Simulation summary

According to DFT (r2SCAN), V₃Ga (Cmcm) has a volume-specific absorption cross-section σ_abs/V of a small sphere in H₂O (400–700 nm) of 9.7 μm²/μm³ and a volume-specific absorption cross-section σ_abs/V of a small sphere in H₂O (700–1350 nm) of 3.5 μm²/μm³.